rev-vdW-DF2 predicts that mercury indium selenide (HgIn2Se4) (space group I-4) has a cell volume of 406.0 Å³, a number of atoms in the cell of 14 and a volume per atom of 29.00 Å³.
DFT-PBEsol gives KRhO2 (space group Fd-3m) a cell volume of 776.5 Å³ and a number of atoms in the cell of 64.